Task: estimate the PBEsol result for AuGeP in No. 160.
Answer: unit-cell volume (hexagonal axes) 192.1 Å³ and number of atoms in the cell 9

Q: What does SOGGA give for NdCsS2 in No. 194?
A: The unit cell volume (Z = 2) is 233.6 Å³.

Q: What does PBEsol give for Mg3P2 in Pn-3m?
A: The conventional cell volume (Z = 2) is 214.2 Å³.

Q: What does MACE-MPA-0 (machine-learned potential) give for AlB2-type HfB2 in P6/mmm?
A: The conventional cell volume (3 atoms) is 29.95 Å³.

Task: estimate the r2SCAN result for HfSc4N5 in No. 139.
Answer: conventional cell volume 227.8 Å³, number of formula units Z 2 and volume per atom 11.39 Å³

Task: estimate the r2SCAN result for HfAgScS4 in No. 74.
Answer: unit cell volume 611.2 Å³ and number of formula units Z 4

Task: estimate the HSE06 result for GaIn3S4Te2 in No. 1.
Answer: conventional cell volume 303.8 Å³ and number of formula units Z 1

Q: What does r2SCAN+rVV10 give for WK3O3F3 in No. 146?
A: The unit-cell volume (hexagonal axes, 30 atoms) is 500.1 Å³.